Calculated properties

crystal, symmetry, theory, result
YScGe2O7, C2, DFT (r2SCAN), high-frequency dielectric constant 3.47; ionic dielectric constant 7.67; refractive index 1.86; refractive index anisotropy (Δn) 0.046; optical reflectivity at photon energies below E_g 0.091; electronic polarizability α_e 15.5 Å³ per formula unit
2H-niobium(IV) telluride, P63/mmc, r2SCAN+rVV10, ρ × λ (worst axis) 537 ×10⁻¹⁶ Ω m²